Nb₂RhAu [P4/mmm] was studied in r²SCAN, where its unit cell volume equals 65.28 Å³, its number of atoms in the cell equals 4 and its volume per atom equals 16.32 Å³.
Within rVV10, C₁₂H₁₂Cl₄AuN₂ [P-1] is found to have a cell volume of 361.9 Å³ and a number of atoms in the cell of 31.
Within rev-vdW-DF2, Sr₂H₂ClBr [P4mm] is found to have a unit-cell volume of 123.4 Å³, a number of atoms in the cell of 6 and a volume per atom of 20.57 Å³.
Within SevenNet-0 (machine-learned potential), Sb₄SeTe₅ [Imm2] is found to have a conventional cell volume (20 atoms) of 640.7 Å³ and a volume per atom of 32.03 Å³.